Computed values

At the PET-MAD-S 1.6 (machine-learned potential) level, MgGeN2 (R3m, rhombohedral) (-2.4% equibiaxial strain in (0001)) shows an energy relative to the unstrained cell of 14.99 meV/atom and a mean in-plane stress, positive in tension of -8.907 GPa.
At the DFT (PBE) level, antifluorite K2Te (-1% equibiaxial strain in (001)) shows an energy relative to the unstrained cell of 0.756 meV/atom and a mean in-plane stress, positive in tension of -0.268 GPa.
According to Stillinger-Weber (force field), ordered Hg0.5Zn0.5Te (P-4m2, tetragonal) (-4.5% uniaxial deformation along [001]) has an energy relative to the unstrained cell of 7.409 meV/atom and a uniaxial stress, positive in tension of -1.655 GPa.
At the PET-MAD-S 1.6+D3(BJ) (machine-learned potential) level, rock-salt SrO (-1% equibiaxial strain in (111)) shows an energy relative to the unstrained cell of 2.130 meV/atom and a mean in-plane stress, positive in tension of -1.964 GPa.
According to MACE-MPA-0 (machine-learned potential), HfTi2Nb2N5 (R3m) (+2% uniaxial strain along [0001], other dimensions held) has an energy relative to the unstrained cell of 4.800 meV/atom and a uniaxial stress, positive in tension of 7.197 GPa.
At the GFN1-xTB (tight binding) level, GaAs (+1.5% equibiaxial strain in (001)) shows an energy relative to the unstrained cell of 2.557 meV/atom and a mean in-plane stress, positive in tension of 1.151 GPa.
According to PET-OMat-S (machine-learned potential), layered LiRhO2 (-0.8% uniaxial deformation along [11-20]) has an energy relative to the unstrained cell of 0.311 meV/atom and a uniaxial stress, positive in tension of -1.278 GPa.
At the SevenNet-0 (machine-learned potential) level, antifluorite Rb2Se (+1.5% equibiaxial strain in (001)) shows an energy relative to the unstrained cell of 1.602 meV/atom and a mean in-plane stress, positive in tension of 0.379 GPa.
At the DFT (PBE) level, HfGeSi2O8 (I-4m2, tetragonal) (-1.6% equibiaxial strain in (001)) shows an energy relative to the unstrained cell of 5.233 meV/atom and a mean in-plane stress, positive in tension of -5.144 GPa.
According to PET-OMat-S (machine-learned potential), Mo3IrO8 (R-3, rhombohedral) (-2.4% equibiaxial strain in (0001)) has an energy relative to the unstrained cell of 18.09 meV/atom and a mean in-plane stress, positive in tension of -11.97 GPa.
According to PET-OMAD-S (machine-learned potential), w-BN (P63mc) (+1.5% shear strain between [11-20] and [0001]) has an energy relative to the unstrained cell of 1.266 meV/atom and a shear stress of 4.640 GPa.
At the DFT (PBEsol) level, Ba2MnMoO6 (Fm-3m, cubic) (+1.5% equibiaxial strain in (001)) (remark: doubtful) shows an energy relative to the unstrained cell of 0.060 meV/atom.
According to PET-OMat-S (machine-learned potential), CuAu-ordered Ga0.5Al0.5N (P-4m2, tetragonal) (+2.4% biaxial strain in (001), no Poisson relaxation) has an energy relative to the unstrained cell of 15.55 meV/atom and a mean in-plane stress, positive in tension of 8.825 GPa.
According to MACE-MPA-0 (machine-learned potential), rock-salt SrSe (Fm-3m) (-2.4% uniaxial strain along [110]) has an energy relative to the unstrained cell of 3.771 meV/atom and a uniaxial stress, positive in tension of -1.615 GPa.
At the SevenNet-0 (machine-learned potential) level, ordered W0.125Mo0.875N (Cm, monoclinic) (-1.5% equibiaxial strain in (010)) shows an energy relative to the unstrained cell of 7.390 meV/atom and a mean in-plane stress, positive in tension of -6.436 GPa.
At the DFT (r2SCAN) level, cubic double perovskite Cs2InSbBr6 (-1% equibiaxial strain in (111)) shows an energy relative to the unstrained cell of 0.473 meV/atom and a mean in-plane stress, positive in tension of -0.193 GPa.
At the SevenNet-l3i5 (machine-learned potential) level, D022 TiAl3 (-0.75% equibiaxial strain in (001)) shows an energy relative to the unstrained cell of 1.174 meV/atom and a mean in-plane stress, positive in tension of -1.603 GPa.
At the Stillinger-Weber (force field) level, ZnTe (F-43m) (-2.4% biaxial strain in the (001) plane) shows an energy relative to the unstrained cell of 7.322 meV/atom and a mean in-plane stress, positive in tension of -1.805 GPa.
According to DFT (PBEsol), phi-AgIn2 (I4/mcm, tetragonal) (+1% biaxial strain in (001), no Poisson relaxation) (remark: doubtful) has an energy relative to the unstrained cell of 2.187 meV/atom.
According to PET-OMat-S (machine-learned potential), HP3-SiS2 (-1.5% equibiaxial strain in (001)) has an energy relative to the unstrained cell of 0.733 meV/atom and a mean in-plane stress, positive in tension of -0.325 GPa.
According to PET-MAD-S 1.6+D3(BJ) (machine-learned potential), Al3PSb2 (I-4m2) (+2.25% shear strain between [001] and [100]) has an energy relative to the unstrained cell of 1.851 meV/atom and a shear stress of 1.017 GPa.
According to DFT-LDA, ordered AlAs0.5Sb0.5 (P-4m2, tetragonal) (-2.4% uniaxial deformation along [001]) has an energy relative to the unstrained cell of 2.823 meV/atom and a uniaxial stress, positive in tension of -1.442 GPa.
At the rev-vdW-DF2 level, C (R-3m, rhombohedral) (+2.4% biaxial strain in (0001), no Poisson relaxation) shows an energy relative to the unstrained cell of 35.41 meV/atom and a mean in-plane stress, positive in tension of 26.12 GPa.
At the GFN1-xTB (tight binding) level, AlAs (+3% uniaxial deformation along [110]) shows an energy relative to the unstrained cell of 4.177 meV/atom and a uniaxial stress, positive in tension of 2.002 GPa.
At the Stillinger-Weber (force field) level, Cd3HgSe2Te2 (Pmm2) (-3% biaxial strain in the (001) plane, other dimensions held) shows an energy relative to the unstrained cell of 18.50 meV/atom and a mean in-plane stress, positive in tension of -3.341 GPa.
According to PET-OMat-S+D3(BJ) (machine-learned potential), ordered Ge0.75Si0.25 (P3m1, trigonal) (-1.5% equibiaxial strain in (0001)) has an energy relative to the unstrained cell of 5.584 meV/atom and a mean in-plane stress, positive in tension of -2.768 GPa.
According to PET-MAD-S 1.6 (machine-learned potential), ordered Ge0.5Si0.5C (P-4m2, tetragonal) (-0.5% uniaxial deformation along [001]) has an energy relative to the unstrained cell of 0.226 meV/atom and a uniaxial stress, positive in tension of -1.349 GPa.
At the PW91 level, ordered AlP0.75As0.25 (Amm2, orthorhombic) (-1.2% equibiaxial strain in (001)) shows an energy relative to the unstrained cell of 2.441 meV/atom and a mean in-plane stress, positive in tension of -1.534 GPa.
According to GFN1-xTB (tight binding), PtS (P42/mmc) (-4.5% biaxial strain in the (001) plane) (remark: doubtful: it relaxed to a cell whose proportions differ from the given one's by over 8%) has an energy relative to the unstrained cell of 19.62 meV/atom and a mean in-plane stress, positive in tension of -3.887 GPa.
At the DFT (r2SCAN) level, In (I4/mmm, tetragonal) (+1% equibiaxial strain in (110)) (remark: doubtful) shows an energy relative to the unstrained cell of -0.288 meV/atom.
At the PBEsol+D3(BJ) level, stishovite (SiO2) (P42/mnm) (+2% uniaxial strain along [110]) shows an energy relative to the unstrained cell of 5.584 meV/atom and a uniaxial stress, positive in tension of 11.09 GPa.
At the PBEsol+D3(BJ) level, hcp Zn (P63/mmc, hexagonal) (+2.4% equibiaxial strain in (0001)) shows an energy relative to the unstrained cell of 6.954 meV/atom and a mean in-plane stress, positive in tension of 3.001 GPa.